{"compound": "Ag2Pd2Sr7", "space_group": "Imm2, #44", "method": "r2SCAN meta-GGA", "resistivity–mean free path product along the worst axis [×10⁻¹⁶ Ω m²]": 32.4}
{"compound": "Ti3CAs", "space_group": "Cmcm", "method": "r2SCAN meta-GGA", "resistivity–mean free path product along the worst axis [×10⁻¹⁶ Ω m²]": 29.2}
{"compound": "Sr", "space_group": "P63/mmc, #194", "method": "r2SCAN meta-GGA", "resistivity–mean free path product along the worst axis [×10⁻¹⁶ Ω m²]": 43.9, "spin polarization of the current [%]": 43}
{"compound": "Au2ScLa3", "space_group": "Ibam, #72", "method": "r2SCAN meta-GGA", "resistivity–mean free path product along the worst axis [×10⁻¹⁶ Ω m²]": 27.1}
{"compound": "Sr3Ag4Ga2", "space_group": "C2/m", "method": "r2SCAN meta-GGA", "resistivity–mean free path product along the worst axis [×10⁻¹⁶ Ω m²]": 39.1}
{"compound": "Pt5Sr2Ge3", "space_group": "Ibam, #72", "method": "r2SCAN meta-GGA", "resistivity–mean free path product along the worst axis [×10⁻¹⁶ Ω m²]": 43.6}
{"compound": "NbHfB2", "space_group": "Amm2, #38", "method": "r2SCAN meta-GGA", "resistivity–mean free path product along the worst axis [×10⁻¹⁶ Ω m²]": 23.1}
{"compound": "CdTi2C MAX phase", "method": "r2SCAN meta-GGA", "resistivity–mean free path product along the worst axis [×10⁻¹⁶ Ω m²]": 68.4}
{"compound": "ordered ScIn0.5Al0.5", "space_group": "Pmmm, #47", "method": "r2SCAN meta-GGA", "resistivity–mean free path product along the worst axis [×10⁻¹⁶ Ω m²]": 27.1}
{"compound": "Y2PdIn", "space_group": "P4/mmm", "method": "r2SCAN meta-GGA", "resistivity–mean free path product along the worst axis [×10⁻¹⁶ Ω m²]": 17.2}
{"compound": "Pr2Zn3Ge6", "space_group": "Cmcm", "method": "r2SCAN meta-GGA", "resistivity–mean free path product along the worst axis [×10⁻¹⁶ Ω m²]": 82.0}
{"compound": "Cr2Tb2C3", "space_group": "C2/m, #12", "method": "r2SCAN meta-GGA", "resistivity–mean free path product along the worst axis [×10⁻¹⁶ Ω m²]": 51.9}
{"compound": "Y3MgPd12", "space_group": "P4/mmm", "method": "r2SCAN meta-GGA", "resistivity–mean free path product along the worst axis [×10⁻¹⁶ Ω m²]": 19.8}
{"compound": "Mg4Sc5La", "space_group": "P4/mmm, #123", "method": "r2SCAN meta-GGA", "resistivity–mean free path product along the worst axis [×10⁻¹⁶ Ω m²]": 57.9}
{"compound": "Ga6YCa5", "space_group": "Immm, #71", "method": "r2SCAN meta-GGA", "resistivity–mean free path product along the worst axis [×10⁻¹⁶ Ω m²]": 18.5}
{"compound": "Mg3Sr3Ba2", "space_group": "Immm, #71", "method": "r2SCAN meta-GGA", "resistivity–mean free path product along the worst axis [×10⁻¹⁶ Ω m²]": 59.5, "spin polarization of the current [%]": 12}